Crystal & Symmetry & Functional & Result \\
\hline
tetragonal Cu$_2$AgIn$_2$Sn & P-4m2 & LDA & unit cell volume 113.2 Å³; number of formula units Z 1 \\
Hf2AlSi & Amm2 & r2SCAN & volume of the conventional unit cell (Z = 2) 143.8 Å³ \\
fluorite-type PtSn2 & Fm-3m & LDA & conventional cell volume (12 atoms) 261.7 Å³; volume per atom 21.80 Å³ \\
hexagonal AlBNSb & P-6m2 & rVV10 & unit cell volume 82.04 Å³; number of atoms in the cell 4 \\
rhombohedral Ba$_2$SrMn$_2$O$_8$ & R-3m & r2SCAN & unit-cell volume (hexagonal axes) 587.6 Å³; number of formula units Z 3; volume per atom 15.07 Å³ \\
ScInAlN3 & P3m1 & r2SCAN & unit cell volume 64.82 Å³; number of formula units Z 1; volume per atom 10.80 Å³ \\
trigonal BaRu$_2$O$_6$ & P-31m & PET-OMat-S (machine-learned potential) & unit cell volume (9 atoms) 137.8 Å³ \\
AlBN2 & R3m & LDA & cell volume V (hexagonal axes, 12 atoms) 96.54 Å³ \\